At the r²SCAN level, V3Fe (space group Pm-3n) shows a reflectance (450 nm) of 62 %, a reflectance (550 nm) of 66 %, a reflectance (633 nm) of 68 % and a reflectance (650 nm) of 68 %.
At the r²SCAN level, La4Ga2Si5 (space group P2/m) shows a reflectance (450 nm) of 48 %, a reflectance (550 nm) of 49 %, a reflectance (633 nm) of 53 % and a reflectance (650 nm) of 54 %.
According to r²SCAN, LaCuAg2 (space group C2/c) has a reflectance (450 nm) of 45 %, a reflectance (550 nm) of 50 %, a reflectance (633 nm) of 53 % and a reflectance (650 nm) of 52 %.
At the r²SCAN level, Zr4NbNi5Sn5 (space group R3m) shows a reflectance (450 nm) of 49 %, a reflectance (550 nm) of 51 %, a reflectance (633 nm) of 52 % and a reflectance (650 nm) of 52 %.
According to r²SCAN, Mg2Pt3Al (space group Cmmm) has a reflectance (450 nm) of 55 %, a reflectance (550 nm) of 54 %, a reflectance (633 nm) of 60 % and a reflectance (650 nm) of 61 %.
According to r²SCAN, MgAu6Ge2 (space group C2/m) has a reflectance (450 nm) of 60 %, a reflectance (550 nm) of 64 %, a reflectance (633 nm) of 66 % and a reflectance (650 nm) of 67 %.
At the r²SCAN level, Y3Pt2Sn3 (space group Cmcm) shows a reflectance (450 nm) of 45 %, a reflectance (550 nm) of 45 %, a reflectance (633 nm) of 48 % and a reflectance (650 nm) of 48 %.
At the r²SCAN level, Sr2IrInC (space group P4/mmm) shows a reflectance (450 nm) of 44 %, a reflectance (550 nm) of 60 %, a reflectance (633 nm) of 62 % and a reflectance (650 nm) of 62 %.